DFT results

Compound	Space group	Functional	Result
LaFeNi3Cu	P-6m2, no. 187	r2SCAN	stiffness coefficient c11 193 GPa; stiffness coefficient c12 82.4 GPa; stiffness coefficient c13 93.9 GPa; stiffness coefficient c33 262 GPa; stiffness coefficient c44 55.4 GPa
Ca2CuZn3Ge4	P-4m2, no. 115	r2SCAN	electronic DOS at the Fermi energy 0.24 per eV per atom